[GGA-PBEsol] Sr2FeZnO6 (space group Fm-3m), at 3 GPa: magnetization M = 0.40 μ_B/atom
[HSE06] Mg2CuAuSb2 (space group Pm): calculated E_g (with SOC) = 0.00 eV